Calculated properties

With MACE-MPA-0 (machine-learned potential), we obtain for TiFeCoIn (F-43m) a unit cell volume of 227.7 Å³, a number of formula units Z of 4 and a volume per atom of 14.23 Å³.